DFT results

At the r2SCAN level, CaBa4Te5 [R-3m] shows a reciprocal of the direction-averaged inverse hole effective mass of 0.507 mₑ.